According to PBEsol, scheelite-type lutetium orthovanadate has a volume of the unit cell (Z = 4) of 268.5 Å³.

According to r2SCAN+rVV10, C7H17Cl3NOTa (P-1) has a volume of the unit cell of 640.8 Å³ and a number of formula units Z of 2.

At the r²SCAN level, strontium hexafluorozirconate (Fm-3m) shows a volume of the unit cell (32 atoms) of 696.3 Å³ and a volume per atom of 21.76 Å³.

According to PBE, BaLaO4Sc (Cmc2_1) has a volume of the unit cell (28 atoms) of 446.0 Å³.

At the r2SCAN+rVV10 level, N4P2SSi (P2_1) shows a volume of the unit cell (32 atoms) of 411.8 Å³ and a volume per atom of 12.87 Å³.

At the r2SCAN+SOC level, AuMg3Pd2Y3 (P-62m) shows a volume of the unit cell of 197.2 Å³ and a number of atoms in the cell of 9.

According to r²SCAN, Ga3Pd5Y2 (Cmc2_1) has a volume of the unit cell (40 atoms) of 695.6 Å³.

According to r²SCAN, MnCu2Au6 (C2/m) has a volume of the unit cell (Z = 2) of 288.9 Å³ and a volume per atom of 16.05 Å³.

According to r2SCAN+rVV10, Bi2Mg2Ra (P-3m1) has a volume of the unit cell (Z = 1) of 175.8 Å³.

At the PBEsol level, Hg3SSeTe2Zn (Cm) shows a volume of the unit cell (16 atoms) of 461.7 Å³ and a volume per atom of 28.86 Å³.

According to r2SCAN+rVV10, tin sesquioxide (P2_1/c) has a volume of the unit cell (20 atoms) of 276.7 Å³.

At the PBEsol level, chalcopyrite cadmium tin arsenide (I-42d) shows a volume of the unit cell of 447.1 Å³ and a number of atoms in the cell of 16.

At the GFN1-xTB (tight binding) level, Si4CSn3 (Pmm2) shows a volume of the unit cell of 171.1 Å³ and a number of formula units Z of 1.

At the rVV10 level, PtS2SnTe2 (P2/m) (remark: doubtful: it relaxed to a cell whose proportions differ from the given one's by over 8%) shows a volume of the unit cell of 155.9 Å³ and a number of atoms in the cell of 6.

According to PBEsol, CsAg2TlCl4 (P2/m) has a volume of the unit cell (8 atoms) of 211.5 Å³.

According to r2SCAN+rVV10, B6Cs2O12Pb (P-3) has a volume of the unit cell of 312.3 Å³, a number of atoms in the cell of 21 and a volume per atom of 14.87 Å³.